r²SCAN run on cubic F₆TaTl [Fm3̄m, no. 225] finished: unit cell volume = 838.4 Å³, number of atoms in the cell = 32
r2SCAN+rVV10 run on monoclinic B₄F₂₄H₁₆Si₆Ti [C2, no. 5] finished: unit cell volume (102 atoms) = 1241 Å³
r²SCAN run on tetragonal Ag₂CuRu [I4̄m2, no. 119] finished: unit cell volume (Z = 2) = 122.0 Å³
GGA-PBEsol run on rhombohedral Al₅As₂InN₄ [R3, no. 146] finished: unit cell volume (hexagonal axes, 36 atoms) = 568.4 Å³
HISS run on monoclinic Ag₂AlInSc₂ [Pm, no. 6] finished: unit cell volume (6 atoms) = 120.1 Å³, volume per atom = 20.02 Å³
r2SCAN+SOC run on tetragonal RhSi₂Ti₂ [P4/mbm, no. 127] finished: unit cell volume (10 atoms) = 145.2 Å³, volume per atom = 14.52 Å³
r²SCAN run on rhombohedral MoV₆ [R3̄, no. 148] finished: unit cell volume (hexagonal axes) = 285.0 Å³, number of formula units Z = 3, volume per atom = 13.57 Å³
r²SCAN run on orthorhombic CaMg₉O₁₀ [Pmmm, no. 47] finished: unit cell volume = 195.6 Å³, number of formula units Z = 1
r²SCAN run on orthorhombic Ba₂Ga₃Ge [Pmm2, no. 25] finished: unit cell volume (6 atoms) = 169.9 Å³
GGA-PBEsol run on rhombohedral HgS₂Sn [R3̄m, no. 166] finished: unit cell volume (hexagonal axes) = 296.6 Å³, number of atoms in the cell = 12, volume per atom = 24.71 Å³
r2SCAN+rVV10 run on tetragonal CNiY₂Zn [P4/mmm, no. 123] finished: unit cell volume = 89.86 Å³, number of formula units Z = 1
r²SCAN run on Zr2O3 [P42/nmc] finished: unit cell volume = 112.7 Å³, number of formula units Z = 2
PET-OMAD-S (machine-learned potential) run on thortveitite (O₇Sc₂Si₂) finished: unit cell volume (22 atoms) = 252.5 Å³
r²SCAN run on monoclinic Ca₂CoPt₃ [C2/m, no. 12] finished: unit cell volume = 216.1 Å³, number of formula units Z = 2, volume per atom = 18.00 Å³
r²SCAN run on K2ThSnS4 [P2/m] finished: unit cell volume = 225.1 Å³, number of formula units Z = 1, volume per atom = 28.14 Å³
vdW-DF2 run on Ti2TaNbC4 [P2/m] finished: unit cell volume = 91.24 Å³, number of atoms in the cell = 8, volume per atom = 11.41 Å³
r2SCAN+rVV10 run on tetragonal AgSeTl [P4/nmm, no. 129] finished: unit cell volume (6 atoms) = 149.9 Å³
GGA-PBE run on tetragonal LaPb₂Sn [P4/mmm, no. 123] finished: unit cell volume = 119.6 Å³, number of atoms in the cell = 4
GGA-PBEsol run on cubic Ag₃NPd [Pm3̄m, no. 221] finished: unit cell volume (Z = 1) = 73.83 Å³
SCAN run on rhombohedral Ba₃Ge₂SiSn₃ [R32, no. 155] finished: unit cell volume (hexagonal axes) = 860.5 Å³, number of formula units Z = 3
GGA-PBEsol run on orthorhombic AsHf₄Mg₄Sb₃ [Amm2, no. 38] finished: unit cell volume (24 atoms) = 523.3 Å³, volume per atom = 21.80 Å³
r²SCAN run on triclinic GeN₈Si₃Zn₄ [P1, no. 1] finished: unit cell volume = 168.5 Å³, number of atoms in the cell = 16
SevenNet-0 (machine-learned potential) run on cubic FHIn [F4̄3m, no. 216] finished: unit cell volume (Z = 4) = 165.4 Å³
r²SCAN run on monoclinic BaO₃Se [P2₁/c, no. 14] finished: unit cell volume = 366.8 Å³, number of formula units Z = 4